Computed values

According to r²SCAN+rVV10, Gd₂ICl₅ in Pm has a Gd spin moment magnitude (with SOC) of 6.95 Bohr magnetons and a net spin moment μS from a spin-orbit calculation of 13.95 μB per formula unit.